Task: estimate the rVV10 result for HfVSe₂Te₂ [#164] (remark: another spin order may be lower).
Answer: magnetic moment per formula unit 1.22 μB

Q: What does r2SCAN+U give for V₃SiO₆ [#2]?
A: The net magnetic moment is 0.00 μB/formula unit.

Q: What does AM05 give for Co₂In₃ [#164] (remark: another spin order may be lower)?
A: The net moment per formula unit is 0.68 μB.

Q: What does r2SCAN meta-GGA give for Bi2RuAlO6 [Fm-3m] (remark: doubtful; another spin order may be lower)?
A: The magnetic moment is 1.10 μB/formula unit.

Task: estimate the r2SCAN+rVV10 result for Rb₂AgSb [#63].
Answer: magnetic moment 0.00 μB/formula unit

Q: What does r2SCAN+rVV10 give for PdAs [#194]?
A: The magnetic moment is 0.00 μB/formula unit.

Task: estimate the DFT (PBEsol) result for Ti₆ZnSb [#200].
Answer: total magnetic moment 0.00 μB/formula unit

Q: What does r2SCAN meta-GGA give for La₃Mn₂Si₂H₅ [#139]?
A: The magnetic moment is 0.00 μB per formula unit.

Task: estimate the r2SCAN meta-GGA result for Sr3AsP2 [P-62m].
Answer: net magnetic moment 0.00 μB per formula unit

Q: What does DFT (PBE) give for Cr4Ga4Al13 [F-43m] (remark: another spin order may be lower)?
A: The net magnetic moment is 0.92 μB per formula unit.

Task: estimate the r2SCAN meta-GGA result for BiIn28Ga3O48 [P-1].
Answer: total spin moment 0.00 μB/formula unit

Q: What does r2SCAN meta-GGA give for SrCa2Al2N4 [Pnna]?
A: The total spin moment per formula unit is 0.00 μB.